Simulation summary

At the B3LYP level, monoclinic PbMgAsO4F (space group C2/c) (cell parameters taken from CaMgAsO4F) shows a calculated smallest direct gap of 5.272 eV.
At the r²SCAN+rVV10 with HSE06 band edges level, cubic SrPd2(100) deposited on tetragonal Cu2ZnGeS4(001) (remark: this method failed a lab check: a barrier's change between two metals on one substrate) shows a φBn of 0.272 eV and a φBp of 1.39 eV.
According to r2SCAN, tetragonal ScNiSb2 (space group P4/nmm) has an optical reflectivity R at 450 nm of 53 %, an optical reflectivity R at 550 nm of 58 %, an optical reflectivity R at 633 nm of 58 % and an optical reflectivity R at 650 nm of 58 %.
According to r2SCAN, orthorhombic Pd8In2Ga (space group Immm) has an absorptive part of the interband relative permittivity at 3 eV of 9.3 and an absorptive part of the interband relative permittivity at 5 eV of 5.0.
At the r2SCAN level, tetragonal FrNa2AsTe4 (space group I-42m) shows an E_form of -0.65 eV/atom.
At the r2SCAN level, ThCr2Si2-type YIr2Si2 shows a plasma frequency ωp of 4.47 eV, a vF,rms of 5.77 ×10⁵ m/s, a resistivity–mean free path product (ρλ) of 16.8 ×10⁻¹⁶ Ω m², a minimum plasma frequency of 3.86 eV, an ωp,max of 5.48 eV and a ρ × λ (best axis) of 12.0 ×10⁻¹⁶ Ω m².
According to r²SCAN+rVV10, cubic perovskite cesium tin iodide has an average Bader charge of Cs of 0.87 e, an average Bader charge of Sn of 0.96 e and an average Bader charge of I of -0.61 e.
At the HSE06 level, tetragonal Ba3GeO (1 0 1) (space group I4/mcm) (terminated by a half layer of BaGe over Ba, from the bulk band edges) shows a surface electron affinity of 1.73 eV.
According to r2SCAN, Ti6Sn2As (space group P-62m) has a plasma frequency along the a axis of 1.4 eV and a Drude plasma energy ħω_p in the c direction of 3.1 eV.
At the r2SCAN level, ThCuAsSe (space group P21/c) shows a ρ of 8.49 g/cm³ and an E_coh per atom of 5.01 eV/atom.
According to r2SCAN, tetragonal Li2PbMgO4 (space group I-4m2) has an average Bader charge of Li of 0.90 e, an average Bader charge of Pb of 2.10 e, an average Bader charge of Mg of 1.75 e and an average Bader charge of O of -1.41 e.
According to r2SCAN, cubic platinum (Pt) (space group Fm-3m) has a perceptual lightness L* of 91, a CIE a* of 0.00, a b* of 4 and a chroma C* of 4.